Calculations on B2 Co3 Y1 (No. 191) with PBEsol yield a conventional cell volume (6 atoms) of 63.17 Å³. Calculations on Au2 Ga1 Sr1 Zn1 (No. 119) with r2SCAN yield a conventional cell volume of 215.6 Å³ and a number of atoms in the cell of 10. With PBE+D3(BJ), we obtain for Pt1 S4 Sn1 (No. 12) a conventional cell volume of 245.3 Å³ and a number of formula units Z of 2. Calculations on Mo6 W1 (No. 166) with vdW-DF-cx yield a conventional cell volume (hexagonal axes) of 324.0 Å³ and a number of atoms in the cell of 21. With vdW-DF-cx, we obtain for Mo2Au (Fmmm) a conventional cell volume (12 atoms) of 191.2 Å³. With PBE, we obtain for Tl (P63/mmc) a conventional cell volume (2 atoms) of 62.20 Å³. Calculations on Bi2 Ge1 Te4 (No. 119) with r2SCAN yield a conventional cell volume of 470.3 Å³ and a number of formula units Z of 2. With r2SCAN, we obtain for Mg3 Ru1 Y1 (No. 62) a conventional cell volume (20 atoms) of 441.4 Å³ and a volume per atom of 22.07 Å³. With r2SCAN, we obtain for Co1 F6 Mg1 Rb1 (No. 74) a conventional cell volume (36 atoms) of 497.9 Å³. Calculations on Br1 Cd1 Cl2 K1 (No. 123) with AM05 yield a conventional cell volume (Z = 1) of 148.7 Å³. With r²SCAN+rVV10, we obtain for K2Np2TiS6 (C2/m) a conventional cell volume of 582.8 Å³ and a number of atoms in the cell of 22. With r²SCAN+D3(BJ), we obtain for Ba1 Cu1 La1 Se3 (No. 63) a conventional cell volume of 659.8 Å³ and a number of atoms in the cell of 24. Calculations on Cd3 O4 Sr1 (No. 167) with HSE06 yield a conventional cell volume (hexagonal axes, Z = 6) of 673.4 Å³. With rVV10, we obtain for C2H6Hg (No. 14) a conventional cell volume of 192.9 Å³ and a number of formula units Z of 2. Calculations on Al1 As1 In2 P2 (No. 164) with r2SCAN yield a conventional cell volume of 119.1 Å³ and a number of atoms in the cell of 6. Calculations on Cu6 Ga1 Hf1 (No. 123) with r2SCAN yield a conventional cell volume (Z = 1) of 106.1 Å³. With PBE, we obtain for Hg5In2Te8 (I-4m2) a conventional cell volume (30 atoms) of 1107 Å³. With PBE+D3(BJ), we obtain for ordered In0.5Al0.5Bi (No. 156) a conventional cell volume (4 atoms) of 140.9 Å³. With LDA, we obtain for Hf2 N3 Ti1 (No. 164) a conventional cell volume of 62.39 Å³ and a number of atoms in the cell of 6. Calculations on Li2Nb3O3 (C2/m) with r2SCAN yield a conventional cell volume (Z = 4) of 387.2 Å³ and a volume per atom of 12.10 Å³. Calculations on Al3 B1 O6 (No. 62) with r2SCAN yield a conventional cell volume (40 atoms) of 330.4 Å³ and a volume per atom of 8.260 Å³. Calculations on Se1 Te2 Y2 (No. 166) with r2SCAN yield a conventional cell volume (hexagonal axes) of 497.7 Å³ and a number of atoms in the cell of 15. Calculations on Al1 Mg1 Y2 (No. 123) with r2SCAN yield a conventional cell volume of 100.7 Å³ and a number of formula units Z of 1. Calculations on Mo2 Sb1 Ti1 (No. 40) with PBEsol yield a conventional cell volume (Z = 4) of 259.0 Å³.